## orthorhombic SrAl2SiO3N2 [P212121]
perturbation theory (r²SCAN) results
optical dielectric constant (AMSET input): 3.3

## Li2HfTiRhIrGeSi [R3m], temperature: 900, bands: hse06, carriers: holes, doping: 19
perturbation theory (r²SCAN) results
optical dielectric constant (AMSET input): 16.7

## monoclinic HgSe3 [C2], temperature: 600, bands: hse06, carriers: electrons, doping: 19
perturbation theory (r²SCAN) results
optical dielectric constant (AMSET input): 11.1

## zircon-type yttrium orthovanadate
perturbation theory (r²SCAN) results
optical dielectric constant (AMSET input): 4.0

## Ba5Ce4ZrO15 [C2/m]
perturbation theory (r²SCAN) results
optical dielectric constant (AMSET input): 4.9

## Ba3BiN [R-3m], temperature: 600, bands: hse06, carriers: holes, doping: 19
perturbation theory (r²SCAN) results
optical dielectric constant (AMSET input): 9.8

## orthorhombic Sr3CeS7 [Imm2]
perturbation theory (r²SCAN) results
optical dielectric constant (AMSET input): 6.2

## trigonal Sn2GeTe3 [P3m1], temperature: 600, bands: hse06, carriers: electrons, doping: 19
perturbation theory (r²SCAN) results
optical dielectric constant (AMSET input): 42.2

## monoclinic Te4S [C2]
perturbation theory (r²SCAN) results
optical dielectric constant (AMSET input): 19.6

## tetragonal Cu2HgO2 [P41212], temperature: 600, bands: hse06, carriers: holes, doping: 19
perturbation theory (r²SCAN+U) results
optical dielectric constant (AMSET input): 7.1